Computed values

We ran HSE on orthorhombic ZnGeN2 (Pna21) (+2% uniaxial strain along [001], other dimensions held) and found that its calculated band gap is 3.04 eV. As measured, unstrained ZnGeN2 (orthorhombic, Pna21) has a band gap of 3.3 eV (direct).
When CdInAlGeN4 (Pc, #7) is calculated with r2SCAN+rVV10, the shear modulus is 82 GPa and the Young's modulus is 212 GPa.
We ran r2SCAN+rVV10 with HSE06 band edges on the cubic BP(111)B/hexagonal MoS2(0001) heterojunction and found that its valence offset (film less substrate) is 0.594 eV and its conduction offset (film less substrate) is 1.10 eV.
When BiInSe3 (Cmc2_1, #36) is calculated with r2SCAN+rVV10 shifted to the HSE06 gap, the refractive index at 589 nm (along a) is 4.19, the refractive index at 589 nm (along b) is 4.33 and the refractive index at 589 nm (along c) is 4.09.
We ran r²SCAN on amorphous Cu46Zr46Al8 (remark: a learned potential made the glass; this method failed its lab check) and found that its total thermal conductivity (100 K) is 1.89 W/(m K), its total thermal conductivity (150 K) is 2.67 W/(m K), its total thermal conductivity (200 K) is 3.42 W/(m K), its total thermal conductivity (250 K) is 4.15 W/(m K), its total thermal conductivity (400 K) is 6.35 W/(m K) and its total thermal conductivity (500 K) is 7.82 W/(m K).
We ran r2SCAN+rVV10 with HSE06 band edges on nitrogen on the oxygen site in C8H6Cl2O4 (Pnma, #62) (8d site (0.1, 0.1, 0.12), in equilibrium with the host's decomposition products) and found that its formation energy with Fermi level in mid gap is 1.41 eV.
When Ir(111) on a baddeleyite-structured HfO2(001) substrate is calculated with r2SCAN+rVV10, the spacing is 1.96 Å.
We ran r²SCAN on Y3IrPt2Zn3 (P-62m) and found that its resistivity times mean free path along worst axis is 27.3 ×10⁻¹⁶ Ω m².
When Ca4Ag2O (I4/mmm) is calculated with r²SCAN, the daylight through a 10 nm film is 57 %, the width of hyperbolic range is 0.00 eV and the mean interband ε2 from 800 to 2500 nm is 26.
When holes in orthorhombic NaTaO3 (Pnma) is calculated with HSE06 + spin-orbit coupling, the highest power factor over relaxation time (300 K) is 31 ×10¹⁰ W/(m K² s), the highest power factor over relaxation time (600 K) is 56 ×10¹⁰ W/(m K² s) and the highest power factor over relaxation time (900 K) is 68 ×10¹⁰ W/(m K² s).
When sphalerite-type cadmium selenide is calculated with HSE, the calculated least direct gap is 1.48 eV. Experimentally, it has a band gap of 1.7 eV (sphalerite, 300 K, direct).
We ran r²SCAN on Ti4N3 (Pm-3m, #221) and found that its density is 5.17 g/cm³, its energy above competing phases is 108 meV/atom, its cohesive energy is 6.39 eV/atom and its states at Fermi level is 0.61 per eV per atom.
We ran r²SCAN on P2Se2O9 (Cc, #9) and found that its hole Frohlich coupling is 4.41, its hole polaron binding is 312 meV, its hole polaron mass is 5.5 m_e and its mean longitudinal polar phonon is 66 meV.
We ran r²SCAN on AuAl (P-6m2, #187) and found that its lowest optical phonon at the zone centre (negative if imaginary) is 181.5 cm⁻¹.
When Sr2InNbO6 (Fm-3m, #225) is calculated with HSE, the calculated least direct gap is 5.25 eV and the calculated band gap with spin-orbit coupling is 5.23 eV.
When Sr2In7Ga (P-4m2, #115) is calculated with r²SCAN, the quadrupole coupling size (Ga) is 24.8 MHz and the highest NQR line (Ga) is 12.4 MHz.